First-principles data

r²SCAN run on Sr₂Ca₂Bi₂Cu₃O₁₀ (I4/mmm) finished: net magnetisation = 0.00 μB per formula unit
r²SCAN+U run on CuMg4O5 (I4/m) finished: total magnetization per formula unit = 0.00 μ_B
PBE run on Y₃Sc₂Ge₃ (P6₃/mcm) finished: magnetic moment per formula unit = 0.00 μB
r²SCAN run on Mn₃Al₄Si₃N₁₀ (C2) finished: magnetic moment = 0.00 μB/formula unit